First-principles data

We ran r2SCAN+D3(BJ)+SOC on Ca2Al3 [Fdd2] and found that its unit cell volume is 958.9 Å³, its number of atoms in the cell is 40 and its volume per atom is 23.97 Å³. We ran GGA-PBEsol on Ba2NH [R-3m, No. 166] and found that its volume of the conventional unit cell (hexagonal axes) is 278.7 Å³, its number of formula units Z is 3 and its volume per atom is 23.22 Å³. We ran SevenNet-l3i5 (machine-learned potential) on Al2In2SnO8 [C2/m, No. 12] and found that its cell volume V (Z = 2) is 342.2 Å³. When Rb2NaLi3H6 [C2, No. 5] is calculated with r²SCAN, the cell volume V (Z = 2) is 347.6 Å³.